Computed values

ordered In0.6Ga0.4P0.6Sb0.4 (Imm2) by SevenNet-0 (machine-learned potential) -> lowest q = 0 optical phonon frequency ν_opt (minus sign if imaginary) 30.80 cm-1
YCu2AgP2 (P-3m1) by r2SCAN -> resistivity–mean free path product along the worst axis 75.2 ×10⁻¹⁶ Ω m²
FeRhPt2 (P4/mmm) by r2SCAN -> ε′(633 nm) -10, imaginary part of the dielectric constant at a wavelength of 633 nm 38
ScPt5As (P4/mmm), on the lattice of YPt5As by PBEsol -> DOS near EF (about ±0.2 eV) 0.236 states/eV per atom, Hill shear modulus 66.13 GPa, Hill-averaged Young's modulus 175.5 GPa, elastic stiffness c11 247.1 GPa, elastic stiffness c12 137.8 GPa, elastic stiffness c13 128.9 GPa
monoclinic ZrO2, zirconium–oxygen divacancy (V_{Zr}–V_{O}) by HSE06 -> total spin moment for q = -2 0 μ_B, total spin moment for q = -3 1 μ_B
Mg3Al2Se6 (R3) by r2SCAN+rVV10 and r2SCAN (remark: signs depend on the cell's orientation) -> piezoelectric modulus e11 -0.06 C/m2, piezoelectric modulus e14 0.01 C/m2, piezoelectric modulus e15 -0.17 C/m2, piezoelectric modulus e22 0.00 C/m2, piezoelectric modulus e31 -0.17 C/m2, piezoelectric modulus e33 0.19 C/m2
Cu2ZnSiSe4 (Pmn21) by r2SCAN (remark: signs depend on the cell's orientation) -> second-harmonic generation coefficient d33 43.1 pm/V, second-harmonic generation coefficient d32 -10.4 pm/V, second-harmonic generation coefficient d31 -2.08 pm/V
LaBiF6 (Amm2) by r2SCAN -> absolute value of eQV_zz/h at the bismuth nucleus 83.0 MHz, highest ν_NQR(Bi) 13.7 MHz